| crystal | symmetry | functional | electron λ_mfp (300 K, r2SCAN) [nm] |
|---|---|---|---|
| LiCuAl4 | P4/mmm | phonons alone in r2SCAN, at 300 K | 15.0 |